DFT results

- monoclinic Ag$_4$AsSe$_4$Cl (space group P2$_1$): r2SCAN volume of the unit cell (20 atoms) 503.0 Å³